crystal & method & spin contribution to the La magnetic moment [μ_B] \\
\hline
α-lanthanum & rVV10 & 0.00 \\